## ScNi4Si4 [P4/mmm]
DFT-r2SCAN results
calculated density: 4.87 g cm⁻³
cohesive energy (E_coh): 5.05 eV atom⁻¹
DOS at the Fermi level: 0.60 per eV per atom

## AcOsN2 [P4/mmm]
DFT-r2SCAN results
calculated density: 12.08 g cm⁻³
signed distance to the hull of all other phases (positive above): -68 meV per atom
cohesive energy (E_coh): 6.12 eV atom⁻¹
DOS at the Fermi level: 0.29 per eV per atom

## ThMnSiN [P4/nmm]
r2SCAN+rVV10 results
calculated density: 7.72 g cm⁻³
signed distance to the hull of all other phases (positive above): 53 meV per atom
cohesive energy (E_coh): 5.92 eV atom⁻¹
DOS at the Fermi level: 0.21 per eV per atom

## ordered GaAs0.75Sb0.25 [P3m1]
DFT-PBEsol results
calculated density: 5.383 g cm⁻³
average nearest-neighbour interatomic distance: 2.477 Å
lattice constant a: 4.072 Å
c: 13.44 Å
⟨d⟩ from the Ga site to its 4 NNs: 2.503 Å

## CsAuPb4 [I4/mcm]
DFT-r2SCAN results
calculated density: 8.27 g cm⁻³
signed distance to the hull of all other phases (positive above): 66 meV per atom
cohesive energy (E_coh): 2.72 eV atom⁻¹
DOS at the Fermi level: 0.43 per eV per atom

## CaAl2P2 [P63/mmc]
r2SCAN+rVV10 results
calculated density: 2.45 g cm⁻³
signed distance to the hull of all other phases (positive above): 25 meV per atom
cohesive energy (E_coh): 4.26 eV atom⁻¹

## PtBiSb [P213]
DFT-r2SCAN results
calculated density: 11.94 g cm⁻³
signed distance to the hull of all other phases (positive above): 12 meV per atom
cohesive energy (E_coh): 3.89 eV atom⁻¹
DOS at the Fermi level: 0.183 per eV per atom

## AgCrTiSe4 [Ima2]
DFT-r2SCAN results
calculated density: 5.55 g cm⁻³
signed distance to the hull of all other phases (positive above): 12 meV per atom
cohesive energy (E_coh): 3.90 eV atom⁻¹